Computed values

| Compound | Symmetry | Case | Theory | Remark | Result |
|---|---|---|---|---|---|
| co-substituted Cu₃Sn (Co on 6/30 Cu sites, Pb on 2/10 Sn sites) | - | - | r²SCAN | it fails the test of stability | relative volume change upon formation from the pure elements -9.19 %; formation energy 0.0829 eV/atom; energy above competing phases 0.10 eV/atom |
| WCrCo₂ | P4/mmm, No. 123 | - | r²SCAN | - | energy above the convex hull 225 meV atom⁻¹; cohesive energy (E_coh) 5.00 eV per atom; total density of states (TDOS) at E_F 0.52 per eV per atom; γ_bare 4.88 mJ/(mol K²); ρ_calc 12.41 g/cc; DFT+SOC formation energy 0.231 eV per atom |
| tetragonal CsAuBr3 perovskite | I4/mmm | - | r2SCAN+rVV10 | - | phonon entropy S_ph(50 K) 68.0 J/(mol K); phonon entropy S_ph(100 K) 133.5 J/(mol K); phonon entropy S_ph(200 K) 212.0 J/(mol K); phonon entropy S_ph(298 K) 260.5 J/(mol K); phonon entropy S_ph(600 K) 346.5 J/(mol K); phonon entropy S_ph(1000 K) 410.0 J/(mol K) |
| Co6PtPd | P4/mmm | +1.2% uniaxial strain along [110] | PBEsol+DMFT | - | Sommerfeld coefficient γ 144.08 mJ/(mol K²) |
| CrPd₉In₂ | P4/mmm, No. 123 | - | r²SCAN | - | energy above the convex hull 19 meV atom⁻¹; cohesive energy (E_coh) 4.14 eV per atom; total density of states (TDOS) at E_F 0.77 per eV per atom; γ_bare 21.7 mJ/(mol K²); ρ_calc 11.03 g/cc |
| Ru5IrGa6 | Immm | - | r²SCAN | - | energy above the convex hull 5 meV atom⁻¹; cohesive energy (E_coh) 5.00 eV per atom; total density of states (TDOS) at E_F 0.80 per eV per atom; γ_bare 22.4 mJ/(mol K²); ρ_calc 11.43 g/cc; DFT+SOC formation energy -0.363 eV per atom |
| alpha-NaFeO2-type KBiS₂ | - | - | r2SCAN+rVV10 | - | phonon entropy S_ph(50 K) 21.6 J/(mol K); phonon entropy S_ph(100 K) 58.4 J/(mol K); phonon entropy S_ph(200 K) 114.8 J/(mol K); phonon entropy S_ph(298 K) 151.6 J/(mol K); phonon entropy S_ph(600 K) 219.6 J/(mol K); phonon entropy S_ph(1000 K) 270.4 J/(mol K) |
| Pd₃RhTe₆ | R3, No. 146 | - | r²SCAN | - | energy above the convex hull 65 meV atom⁻¹; cohesive energy (E_coh) 3.46 eV per atom; total density of states (TDOS) at E_F 0.56 per eV per atom; γ_bare 13.1 mJ/(mol K²); ρ_calc 8.05 g/cc; DFT+SOC formation energy -0.324 eV per atom |